DFT results

zinc blende GeSi in F4̄3m, No. 216 by DFT-r2SCAN → band gap at 300 K in r2SCAN 0.68 eV; vs measured: Si0.5Ge0.5 (alloy, amorphous): optical gap 1.43 eV (film, hydrogenated a-Si,Ge:H, about 50 at.% Ge, magnetron sputtered, Tauc plot)